clinocervantite (O2Sb) by PET-OMAD-S+D3(BJ) (machine-learned potential) => cell volume V (24 atoms) 297.6 Å³
MoPtSe4 [P-6m2] by PBE+D3(BJ) => cell volume V 120.5 Å³, number of formula units Z 1
tetragonal CsFI [I4/mmm, #139] by PBEsol => cell volume V (12 atoms) 398.9 Å³, volume per atom 33.24 Å³
rhombohedral Fe3IrZr2 [R-3m, #166] by r2SCAN => cell volume V (hexagonal axes, Z = 3) 279.4 Å³
MnNiSn [F-43m] by PBEsol => cell volume V (12 atoms) 193.7 Å³
SrRu2O6 [P63/mcm] by r2SCAN => cell volume V (Z = 2) 246.2 Å³
SiGe2P3 [P-1] by r2SCAN+D3(BJ) => cell volume V (12 atoms) 254.7 Å³
trigonal C2Si [P-3m1, #164] by SevenNet-0 (machine-learned potential) => cell volume V (6 atoms) 54.17 Å³